Calculated properties

[evGW0@r²SCAN] CsSr2BiO5 (Immm, orthorhombic), on the lattice of RbSr2BiO5: calculated Eg (direct) = 3.565 eV
[DFT-PBEsol] Ca4Sn3O10 (I4/mmm, tetragonal): calculated Eg (direct) = 2.516 eV